Calculated properties

Compound & Space group & Method & Remark & Result & measured \\
\hline
MoS2Br12 & C2/m & r²SCAN+U+rVV10 & - & convex hull distance ΔE$_{hull}$ 53 meV/atom; crystal density 3.44 g/cm^3 & - \\
RaGa2Sb2O7 & R32 & r2SCAN & - & convex hull distance ΔE$_{hull}$ 0.0 meV/atom; E$_{coh}$ 4.69 eV per atom; crystal density 5.34 g/cm^3; ΔH$_{f}$ (incl. SOC) -2.006 eV per atom & - \\
Ac1 As2 Cs3 O8 & P$\bar{3}$m1, trigonal & r2SCAN & - & convex hull distance ΔE$_{hull}$ 1 meV/atom; E$_{coh}$ 4.63 eV per atom; crystal density 5.13 g/cm^3; ΔH$_{f}$ (incl. SOC) -2.194 eV per atom & - \\
ZnCoF4 & P21/c & r²SCAN+U & - & convex hull distance ΔE$_{hull}$ 0.0 meV/atom; crystal density 4.77 g/cm^3 & - \\
Ba1 Hf1 S6 U1 & P$\bar{3}$1c, trigonal & r²SCAN+rVV10 & - & convex hull distance ΔE$_{hull}$ 96 meV/atom; E$_{coh}$ 5.43 eV per atom; crystal density 4.93 g/cm^3; ΔH$_{f}$ (incl. SOC) -1.746 eV per atom & - \\
Ca1 O7 P2 Pd1 & Imma, orthorhombic & r2SCAN & - & convex hull distance ΔE$_{hull}$ 0.0 meV/atom; E$_{coh}$ 5.33 eV per atom; crystal density 3.85 g/cm^3 & - \\
beta-Cu$_{2}$V$_{2}$O$_{7}$ & C2/c, monoclinic & r²SCAN+U & - & convex hull distance ΔE$_{hull}$ 0.0 meV/atom; crystal density 3.85 g/cm^3 & density 3.86 g/cm³ (β (ziesite), measured specific gravity, synthetic) \\
Ag1 In3 Sb2 Te2 & P$\bar{4}$m2, tetragonal & r²SCAN+rVV10 & - & convex hull distance ΔE$_{hull}$ 12 meV/atom; E$_{coh}$ 2.97 eV per atom; crystal density 5.79 g/cm^3; ΔH$_{f}$ (incl. SOC) -0.256 eV per atom & - \\
TlSnSe3 & P-1 & r²SCAN+rVV10 & - & convex hull distance ΔE$_{hull}$ 30 meV/atom; E$_{coh}$ 3.18 eV per atom; crystal density 6.37 g/cm^3; ΔH$_{f}$ (incl. SOC) -0.360 eV per atom & - \\
C16H14CuIN2S3 & P-1 & r²SCAN+rVV10 & - & convex hull distance ΔE$_{hull}$ 220 meV/atom; E$_{coh}$ 4.87 eV per atom; crystal density 2.00 g/cm^3; ΔH$_{f}$ (incl. SOC) 0.012 eV per atom & - \\
As2 Fe1 O6 Sr2 & C2/m, monoclinic & r²SCAN+U & - & convex hull distance ΔE$_{hull}$ 157 meV/atom; crystal density 5.04 g/cm^3 & - \\
Ca1 Cl6 K1 La1 & P$\bar{3}$1c, trigonal & r²SCAN+rVV10 & - & convex hull distance ΔE$_{hull}$ 73 meV/atom; E$_{coh}$ 4.36 eV per atom; crystal density 2.49 g/cm^3 & - \\
As4 Ba2 Ca1 Ga2 & C2/m, monoclinic & r²SCAN+rVV10 & - & convex hull distance ΔE$_{hull}$ 6 meV/atom; E$_{coh}$ 3.84 eV per atom; crystal density 5.22 g/cm^3 & - \\
KCuP3O9 & P1 & r2SCAN & - & convex hull distance ΔE$_{hull}$ 0.0 meV/atom; E$_{coh}$ 5.04 eV per atom; crystal density 2.73 g/cm^3 & - \\
Br2 F4 Rb2 W1 & I4/mmm, tetragonal & r²SCAN+U+rVV10 & - & convex hull distance ΔE$_{hull}$ 14 meV/atom; crystal density 4.78 g/cm^3 & - \\
Au2 Ga1 Ni1 O6 & C2/c, monoclinic & r²SCAN+U & - & convex hull distance ΔE$_{hull}$ 113 meV/atom; crystal density 9.12 g/cm^3; ΔH$_{f}$ (incl. SOC) -0.828 eV per atom & - \\
Cs3 La1 S6 Sm2 & C2/m, monoclinic & r²SCAN+rVV10 & 4f levels left out & convex hull distance ΔE$_{hull}$ 5 meV/atom; crystal density 4.64 g/cm^3 & - \\
Cd2 Mg2 Rb1 Sb3 & P$\bar{4}$m2, tetragonal & r²SCAN+rVV10 & - & convex hull distance ΔE$_{hull}$ 0.0 meV/atom; E$_{coh}$ 2.37 eV per atom; crystal density 4.90 g/cm^3; ΔH$_{f}$ (incl. SOC) -0.434 eV per atom & - \\
N3 Sr2 V1 & Cmce, orthorhombic & r2SCAN & - & convex hull distance ΔE$_{hull}$ 0.0 meV/atom; E$_{coh}$ 5.13 eV per atom; crystal density 4.62 g/cm^3 & - \\
Ba1 O3 Te1 & P2$_{1}$, monoclinic & r2SCAN & - & convex hull distance ΔE$_{hull}$ 21 meV/atom; E$_{coh}$ 4.64 eV per atom; crystal density 4.43 g/cm^3; ΔH$_{f}$ (incl. SOC) -2.066 eV per atom & - \\
H1 I2 Tl1 & P2$_{1}$/c, monoclinic & r²SCAN+rVV10 & - & convex hull distance ΔE$_{hull}$ 46 meV/atom; E$_{coh}$ 2.23 eV per atom; crystal density 5.57 g/cm^3; ΔH$_{f}$ (incl. SOC) -0.279 eV per atom & - \\
Cl6 Cu1 Pd1 Tl1 & C2, monoclinic & r²SCAN+rVV10 & - & convex hull distance ΔE$_{hull}$ 81 meV/atom; E$_{coh}$ 2.89 eV per atom; crystal density 4.16 g/cm^3; ΔH$_{f}$ (incl. SOC) -0.778 eV per atom & - \\
C$_{12}$H$_{19}$BO$_{3}$ & P$\bar{1}$, triclinic & r²SCAN+rVV10 & - & convex hull distance ΔE$_{hull}$ 122 meV/atom; E$_{coh}$ 4.69 eV per atom; crystal density 1.28 g/cm^3 & - \\
Ag1 O2 Pt1 & C2/m, monoclinic & r2SCAN & - & convex hull distance ΔE$_{hull}$ 51 meV/atom; E$_{coh}$ 3.99 eV per atom; crystal density 10.57 g/cm^3; ΔH$_{f}$ (incl. SOC) -0.442 eV per atom & - \\